Calculated properties

r2SCAN run on Na2AlSn(PO4)3 (10-1) surface [#9] (remark: may be polar) finished: γ_surf = 0.9 J/m^2
HSE06 run on Na9LuSi4S12 [#5] finished: bandgap calculated with spin–orbit coupling (SOC) = 3.80 eV
r2SCAN run on Sr2Rh4PtB4 [Fmmm], (010) surface finished: γ_surf = 1.3 J/m^2
r2SCAN run on Tb3CuSiSe7 [#173] finished: zz component of the Cu electric-field-gradient tensor in its principal axis system = 7.97 ×10²¹ V/m², η of the EFG at Cu = 0.00, Cu quadrupolar coupling constant C_Q (absolute value) = 42.4 MHz, maximum copper nuclear quadrupole resonance (NQR) frequency = 21.2 MHz, zz component of the Si electric-field-gradient tensor in its principal axis system = -0.72 ×10²¹ V/m², η of the EFG at Si = 0.00
r2SCAN run on La2Al2Ge (001) surface [#63], La2Al2Ge termination above La2Al2Ge finished: mean tensile surface stress (τ_11 + τ_22)/2 = 1.2 N/m
r2SCAN+rVV10 run on FrPaTe3 [#221] finished: shortest Pa–Te distance = 2.96 angstrom, shortest Fr–Te distance = 4.19 angstrom
HSE06 run on YCuF5 [#15] finished: largest absolute integrated magnetization in any Cu atomic sphere = 0.83 Bohr magnetons
HSE06 run on Y2S2Te [#71] finished: highest phonon frequency at q = 0 for the cell used in the calculation = 317.9 cm⁻¹
LDA run on osbornite (TiN) finished: density ρ = 5.66 g/cm3, energy relative to the most stable decomposition products = -85 meV per atom, electronic DOS g(E_F) = 0.39 per eV per atom; vs experiment: density 5.4 g/cm³ (face-centred cubic, 298 K)
DD-RSH-CAM run on wurtzite AlP [#186], at 0.5 GPa finished: calculated minimum vertical band gap = 3.272 eV; vs experiment: AlP (zincblende, F-43m) at ambient pressure: smallest direct gap 3.62 eV (300 K, excitonic gap, photoluminescence)
r2SCAN+rVV10 shifted to the HSE06 gap run on C6H8CdI2N4 [#15] finished: n_b(589 nm) = 1.85, principal refractive index at 589 nm (4° from a) = 1.90, refractive index at 589 nm nearly normal to the ab plane = 1.93
r2SCAN run on La4Rh2In5 [P2/m] finished: shortest La–Rh distance = 2.84 angstrom, shortest Rh–In distance = 2.95 angstrom, shortest In–In distance = 3.01 angstrom
r2SCAN run on ScNi2In [Fm-3m], (111) surface, ending in Ni over In finished: work function = 4.3 eV
r2SCAN run on LaBe13 [Fm-3c] finished: zz component of the La electric-field-gradient tensor in its principal axis system = 0.00 ×10²¹ V/m²
HSE06 run on NaPb2NpTe4 [#10] finished: calculated smallest valence-to-conduction band separation at the same k-point = 1.67 eV
G₀W₀@r2SCAN run on MgMo2O4 [Fd-3m], start: r²SCAN finished: r2SCAN+G0W0 band gap = 2.19 eV, G0W0/r2SCAN lowest spin-allowed direct bandgap = 2.19 eV, energy separation between spin-up and spin-down conduction band edges from one-shot GW on r2SCAN = 0.00 eV, spin splitting ΔE_VBM (G₀W₀/r²SCAN) = 0.00 eV